Simulation summary

* Cl2O (I4_1/amd): vdW-DF3-opt2 volume of the unit cell (Z = 8) 487.0 Å³